Calculated properties

Compound, Space group, Functional, Remark, Result
TlTaSe3, "Cmc2_1, #36", r2SCAN+rVV10, -, cell volume 534.6 Å³; number of atoms in the cell 20; volume per atom 26.73 Å³
BaSrAl4O8, "P1, #1", r2SCANh, -, cell volume (14 atoms) 200.1 Å³
PbZrTi2O7, "P2_1/m, #11", MACE-MPA-0 (machine-learned potential), -, volume of the unit cell (Z = 2) 296.0 Å³; volume per atom 13.46 Å³
GaAl3N4, "R-3m, #166", PBEsol, -, "volume of the unit cell (hexagonal axes, 24 atoms) 205.5 Å³"
Ba2V4Te3O18, C2/c, r2SCAN+D3, -, unit cell volume (108 atoms) 1606 Å³; volume per atom 14.87 Å³
NbNiSi, "Pnma, #62", PBE, -, conventional cell volume 163.7 Å³; number of formula units Z 4; volume per atom 13.64 Å³
Sc6Hg2N, "Fm-3m, #225", PBEsol, -, conventional cell volume 685.1 Å³; number of atoms in the cell 36
NaNiCoO4, "P2/m, #10", r2SCAN, -, volume of the conventional unit cell 73.64 Å³; number of formula units Z 1; volume per atom 10.52 Å³
TiV2NbO8, "Cmm2, #35", PET-OMat-S (machine-learned potential), -, cell volume V 265.7 Å³; number of formula units Z 2
NaCl-type NaH, -, r2SCAN, -, volume of the conventional unit cell (Z = 4) 110.5 Å³; volume per atom 13.81 Å³
BaV2O5(SeO3), "Pnma, #62", revPBE, it relaxed far from the starting structure, volume of the unit cell (Z = 4) 850.1 Å³
Mn3Al, Pm-3m, r2SCAN, -, cell volume 56.44 Å³; number of formula units Z 1; volume per atom 14.11 Å³
SrNiAu2, R3m, r2SCAN, -, unit cell volume (hexagonal axes) 269.1 Å³; number of atoms in the cell 12
fcc Co, -, revPBE, -, unit cell volume (4 atoms) 44.45 Å³
DyNiSb, F-43m, PBEsol, -, conventional cell volume 246.1 Å³; number of atoms in the cell 12
Li2In3Sn2Pb, "Pmmm, #47", PBE, -, unit-cell volume (Z = 1) 201.2 Å³
BaSn2Te3, "P-3m1, #164", HSE06, -, unit cell volume (12 atoms) 431.0 Å³; volume per atom 35.92 Å³
LaPdPtZn2, "Imm2, #44", r2SCAN, -, unit cell volume 192.4 Å³; number of atoms in the cell 10
Y2Te4O11, "C2/c, #15", PBE0, -, cell volume V 996.2 Å³; number of atoms in the cell 68; volume per atom 14.65 Å³
AlRu2B2, "P4/mbm, #127", r2SCAN, -, volume of the conventional unit cell (10 atoms) 102.2 Å³; volume per atom 10.22 Å³
FeScGeSe5, Cm, r2SCAN+rVV10, -, volume of the unit cell 836.5 Å³; number of formula units Z 4
Re3Si, "Pm-3n, #223", r2SCAN, -, volume of the conventional unit cell 113.3 Å³; number of atoms in the cell 8; volume per atom 14.16 Å³
In4SiO8, C2/m, SevenNet-0 (machine-learned potential), -, unit cell volume (Z = 2) 355.2 Å³; volume per atom 13.66 Å³
YZrAs4, "P2_1/m, #11", r2SCAN, -, conventional cell volume (12 atoms) 245.5 Å³
InBi, "P4/nmm, #129", r2SCAN, -, unit cell volume (4 atoms) 126.5 Å³
ErMgSn, "I4/mmm, #139", PBE, -, unit-cell volume 302.6 Å³; number of atoms in the cell 12
Al13P2, R-3m, PBEsol, -, "unit cell volume (hexagonal axes, 45 atoms) 1093 Å³"
Cu2PF, P-1, r2SCAN+rVV10, -, cell volume (Z = 20) 1032 Å³
SnSiO4, "P-42_1m, #113", PET-MAD-S 1.6 (machine-learned potential), -, volume of the unit cell 117.9 Å³; number of formula units Z 2; volume per atom 9.824 Å³
Ni2Mo3O8, P63mc, vdW-DF-cx, -, unit cell volume (Z = 2) 277.7 Å³
Na3ScGe2Se6, P312, r2SCAN+rVV10, -, volume of the unit cell 298.1 Å³; number of atoms in the cell 12
Ag2O, "Fm-3m, #225", optB88-vdW, -, volume of the unit cell 189.6 Å³; number of atoms in the cell 12